First-principles data

## CrO(OH) (chromium oxyhydroxide) (P4₁)
r2SCAN+rVV10 results
unit-cell volume (Z = 4): 136.8 Å³
volume per atom: 8.550 Å³